LiNbO3-type FeScO₃ / r2SCAN+U / vibrational free energy (50 K): 67 meV/atom / vibrational free energy (100 K): 67 meV/atom / vibrational free energy (200 K): 60 meV/atom / vibrational free energy (298 K): 46 meV/atom / vibrational free energy (600 K): -32 meV/atom / vibrational free energy (1000 K): -192 meV/atom
Ca₂MgP₂ (Cmc2₁, orthorhombic) / DFT (r2SCAN) / vibrational free energy (50 K): 39 meV/atom / vibrational free energy (100 K): 37 meV/atom / vibrational free energy (200 K): 23 meV/atom / vibrational free energy (298 K): 0.0 meV/atom / vibrational free energy (600 K): -115 meV/atom / vibrational free energy (1000 K): -326 meV/atom
AgSnF₆ (P1̄, triclinic) / DFT (r2SCAN) / vibrational free energy (50 K): 48 meV/atom / vibrational free energy (100 K): 45 meV/atom / vibrational free energy (200 K): 30 meV/atom / vibrational free energy (298 K): 5 meV/atom / vibrational free energy (600 K): -109 meV/atom / vibrational free energy (1000 K): -317 meV/atom
Ag₃Mg₂PtO₆ (C2/m, monoclinic) / DFT (r2SCAN) / vibrational free energy (50 K): 63 meV/atom / vibrational free energy (100 K): 61 meV/atom / vibrational free energy (200 K): 50 meV/atom / vibrational free energy (298 K): 31 meV/atom / vibrational free energy (600 K): -62 meV/atom / vibrational free energy (1000 K): -241 meV/atom
Ba(NH₃)(BH₄)₂ (Pnma, orthorhombic) / DFT (r2SCAN) / vibrational free energy (50 K): 211 meV/atom / vibrational free energy (100 K): 209 meV/atom / vibrational free energy (200 K): 202 meV/atom / vibrational free energy (298 K): 191 meV/atom / vibrational free energy (600 K): 135 meV/atom / vibrational free energy (1000 K): 24 meV/atom
Ca4N2S (Cmcm) / DFT (r2SCAN) / vibrational free energy (50 K): 46 meV/atom / vibrational free energy (100 K): 44 meV/atom / vibrational free energy (200 K): 32 meV/atom / vibrational free energy (298 K): 11 meV/atom / vibrational free energy (600 K): -94 meV/atom / vibrational free energy (1000 K): -292 meV/atom
L12 Fe₃Ga (Pm3̄m, cubic) / DFT (r2SCAN) / vibrational free energy (50 K): 38 meV/atom / vibrational free energy (100 K): 36 meV/atom / vibrational free energy (200 K): 22 meV/atom / vibrational free energy (298 K): -1 meV/atom / vibrational free energy (600 K): -116 meV/atom / vibrational free energy (1000 K): -328 meV/atom
BeCdSn₂P₄ (I4̄, tetragonal) / DFT (r2SCAN) / vibrational free energy (50 K): 46 meV/atom / vibrational free energy (100 K): 42 meV/atom / vibrational free energy (200 K): 27 meV/atom / vibrational free energy (298 K): 3 meV/atom / vibrational free energy (600 K): -110 meV/atom / vibrational free energy (1000 K): -319 meV/atom
BeS (R3m) / DFT (r2SCAN) / vibrational free energy (50 K): 75 meV/atom / vibrational free energy (100 K): 75 meV/atom / vibrational free energy (200 K): 69 meV/atom / vibrational free energy (298 K): 57 meV/atom / vibrational free energy (600 K): -14 meV/atom / vibrational free energy (1000 K): -164 meV/atom
AgCuSb2Se4 (C2) / r2SCAN+rVV10 / vibrational free energy (50 K): 19 meV/atom / vibrational free energy (100 K): 11 meV/atom / vibrational free energy (200 K): -18 meV/atom / vibrational free energy (298 K): -59 meV/atom / vibrational free energy (600 K): -228 meV/atom / vibrational free energy (1000 K): -513 meV/atom